Computed values

Zn5OS4 (I-4m2) by Boltzmann equation in r²SCAN -> fractional contribution of intermode tunnelling to κph at T = 300 K from the phonon Boltzmann equation in r2SCAN 1.40 %, κL,max/κL,min (r2SCAN, 300 K) 1.27, minimum over directions of the r2SCAN lattice thermal conductivity (LTC) at 300 K 13.72 W/mK, mean fractional phonon linewidth ⟨Γ/ω⟩ at T = 300 K from r²SCAN 2.1 %, average lattice thermal conductivity at 300 K from the Boltzmann transport equation with r2SCAN 16.15 W/mK